| compound | symmetry | method | remark | E<sub>mix</sub> (ref. FePt and RuPt, both P4/mmm) [meV per atom] |
|---|---|---|---|---|
| Fe<sub>3</sub>RuPt<sub>4</sub> | I4/mmm, no. 139 | MACE-MPA-0 (machine-learned potential) | not the ground state; doubtful: the cell and its end members may not have kept one structure | 14.32 |